compound, space group, functional, result
gold gallium telluride AuGaTe2, "C2/m, No. 12", PBE, unit-cell volume (8 atoms) 199.1 Å³; volume per atom 24.89 Å³
rock-salt zinc telluride, -, PBEsol, unit cell volume (8 atoms) 180.1 Å³
Cu-Ag-Au compound Cu2AgAu, "P4/mmm, No. 123", r2SCAN, volume of the conventional unit cell (Z = 1) 57.76 Å³
27R-carborundum, -, PBE+D3, volume of the unit cell (hexagonal axes) 559.3 Å³; number of atoms in the cell 54
tantalum nickel telluride TaNi2Te2, "Pnma, No. 62", rVV10, unit cell volume (20 atoms) 410.8 Å³; volume per atom 20.54 Å³
ferrocene (C10H10Fe), "P21/c, No. 14", HSE06+D3, volume of the conventional unit cell 386.3 Å³; number of atoms in the cell 42
C40 NbSi2, P6222, BEEF-vdW, unit cell volume (9 atoms) 131.9 Å³
Ba2Au4ZnGaIn2, "C222, No. 21", HISS, unit cell volume 498.3 Å³; number of atoms in the cell 20
Ba3Sb2P4, "P21, No. 4", r2SCAN, unit cell volume 1115 Å³; number of atoms in the cell 36
Zn3Se3·8H2O, "P21, No. 4", r²SCAN+rVV10, volume of the unit cell 652.8 Å³; number of atoms in the cell 60; volume per atom 10.88 Å³
GaCu2, I4/mmm, r²SCAN+rVV10, unit-cell volume 74.33 Å³; number of formula units Z 2
Nb2TiTa2C5, R3m, r2SCAN, volume of the conventional unit cell (hexagonal axes) 330.4 Å³; number of atoms in the cell 30; volume per atom 11.01 Å³